Q: What does r2SCAN give for CaBeP (P6_3/mmc)?
A: The net moment m per formula unit is 0.00 Bohr magnetons.

Q: What does r2SCAN give for VTeS (C2/m) (remark: the magnetic order is undecided)?
A: The net moment m per formula unit is 1.4 Bohr magnetons.